formula; space group; functional; remark; total magnetic moment per atom [μB per atom]
BiCo5Y8Ca4; Immm; DFT (r2SCAN); -; 0.0
U3SrK4O12; Im-3m; r²SCAN+rVV10; -; 0.0
CuCs3Ge4; Pmmn; DFT (r2SCAN); -; 0.0
MoV3O8; C2/m; BLYP; -; 0.4
TcRb2OF4; Cmcm; DFT (r2SCAN); -; 0.4
pyrite-type MgSe2; -; DFT (PBE); -; 0.0
Th2SeS3; Pmc21; rev-vdW-DF2; -; 0.0
CaAl2ThO6; Pmn21; DFT (r2SCAN); -; 0.0
HfCrRbF7; Cmcm; r²SCAN+U; the magnetic order is undecided; 0.0
HgCsAs; Cmcm; r²SCAN+rVV10; -; 0.0
FeCo2NiSe4; I-4; DFT (r2SCAN); -; 0.0
GdZrTl; P63/mmc; DFT (PBE); -; 2.9